DFT results

BeBr2ClRb (Cmc21) was studied in PBEsol, where its max. Γ phonon freq. (computed cell) equals 566.6 cm-1 and its excess enthalpy over a mechanical mixture of Cmc21 RbBeCl3 and Cmc21 RbBeBr3 equals -1.108 meV atom⁻¹.